scandium ruthenium carbide ScRu₃C in #221 / r²SCAN / phonon energy at 50% accumulation of the 77 K electrical resistivity: 19 meV
Nd₄N₂Se₃ in #15, temperature: 600 K / r²SCAN / frequency at 50% cumulative lattice thermal conductivity for 100 nm grains: 49 cm-1 / frequency at 90% cumulative lattice thermal conductivity for 100 nm grains: 390 cm-1
calcium platinum hydride Ca₂PtH₄ in #59 / r²SCAN / distance to the convex hull: 16 meV atom⁻¹ / atomisation energy per atom: 3.44 eV atom⁻¹ / density ρ: 4.90 g/cm³ / formation enthalpy with spin-orbit coupling: -0.695 eV atom⁻¹
Dy₆SeO₁₂ in #148 / r²SCAN / electron effective mass m*: 1.00 m_0
cesium cerium magnesium chloride Cs₂CeMg₃Cl₁₂ in #166 / r2SCAN+rVV10 shifted to the HSE06 gap / static index of refraction (electronic only): 1.69 / high-frequency dielectric constant ε_∞: 2.86 / refractive index at a wavelength of 589 nm: 1.76 / zero-frequency electronic birefringence Δn(0): 0.006 / Δn(589 nm): 0.000 / direct absorption onset at α = 1 μm⁻¹: 2.63 eV
SrGeF in #166 / HSE / calculated E_g^dir: 1.09 eV / calculated band gap with SOC: 1.09 eV
Sc₂La₂Ge₂N in #139 / r²SCAN / volume per atom: 22 Å³/atom
strontium hafnium bromide SrHfBr₆ in #12 / r2SCAN+rVV10 / distance to the convex hull: 37 meV atom⁻¹ / atomisation energy per atom: 4.04 eV atom⁻¹ / density ρ: 4.61 g/cm³ / formation enthalpy with spin-orbit coupling: -1.849 eV atom⁻¹
dysprosium nickel gallium selenide Dy₃NiGaSe₇ in #173, temperature: 600 K / r²SCAN / heat-carrier mean free path (median): 11 nm / κ-weighted median phonon speed: 1.9 km s⁻¹ / median lifetime of the phonons responsible for heat conduction: 5.5 ps
Zn₄Cd₄Se₇Te in #25, +3% shear deformation between [001] and [100] / HSE / calculated min. direct gap: 1.586 eV / strain energy E_s: 2.167 meV atom⁻¹ / σ_shear: 0.862 GPa
SnSr₂GeSe₄ in #10 / r2SCAN+rVV10 / conduction-band effective mass along b: 0.20 m_0 / electron effective mass along a: 0.21 m_0 / m_e* (⊥ ab): 0.95 m_0
Ta-W-Co compound Ta₂WCo₉ in #123 / r²SCAN / lightness in the CIE L*a*b* color space: 84 / a* value: 0.00 / CIELAB b* (+ yellow, − blue): -1 / CIELAB chroma C*: 1